Simulation summary

When Lu3Ni6Si2 (No. 229) is calculated with PBEsol+DMFT at 600 K with a fixed double counting, the proportion of states on the magnetic ions at the poorer edge of the DMFT band gap, defined as 0 if the gap is absent or set by a broad band is 0.00 %. We ran DFT-r2SCAN on MgSiO3 (magnesium metasilicate) (No. 2) and found that its volumetric mass density is 3.21 g/cm3, its energy relative to the most stable decomposition products is 109 meV atom⁻¹ and its atomisation energy per atom is 5.93 eV/atom. In the lab, MgSiO3 (phase not stated) shows a density of 3.21 g/cm³ (293 K).